DFT results

Compound & Symmetry & System & Functional & Remark & Result \\
\hline
Ag₂PtO₃ (silver platinum oxide) & Cm & temperature: 300 & DFT (r2SCAN) & - & κL along c at 300 K (r2SCAN-BTE) 3.47 W/(m K) \\
intermetallic RhPt₂AlGa & Cmmm & superlattice with 2/2 periodicity & DFT (PBEsol) & doubtful: the k-mesh, or the interpolation on it, may be too coarse & D(E) averaged from about 0.4 eV below to about 0.4 eV above EF 0.288 states/eV per atom \\
Au₂SnS₃ (gold tin sulfide) & Cmc2₁ & - & r2SCAN+rVV10 & - & calculated lowest direct bandgap including spin-orbit interaction 1.35 eV \\
Y₄GaSnN (yttrium gallium tin nitride) & Cmcm & - & DFT (r2SCAN) & - & product of resistivity and electron mean free path along the least favourable axis 177 ×10⁻¹⁶ Ω m² \\
Ni2Au2In & P4/mbm & - & DFT (r2SCAN) & - & Ni 3d partial density of states at the Fermi level per eV per Ni atom 0.73; Au 5d partial density of states at the Fermi level per eV per Au atom 0.088; In 5s partial density of states at the Fermi level per eV per In atom 0.12; In 5p partial density of states at the Fermi level per eV per In atom 0.17 \\
ZnTiN2 & Pna21 & - & DFT (r2SCAN) & - & frequency of the most intense IR-active phonon 605 cm⁻¹; infrared intensity IIR of the strongest IR-active phonon 1535 km/mol; total infrared intensity 5899 km/mol; ωLO,max 821 cm⁻¹ \\
NbPt2 & Immm & +0.8% biaxial strain in the (001) plane & DFT (PBEsol) & - & lowest q = 0 optical phonon frequency ν_opt (minus sign if imaginary) 103.4 cm⁻¹ \\
hexagonal Mg(10-10) on orthorhombic Y₄C₅(100) & - & - & r2SCAN+rVV10 & - & interface separation energy 1.38 J/m2; shortest distance across the interface 2.33 Å; work function of Mg minus that of Y₄C₅ 0.166 eV \\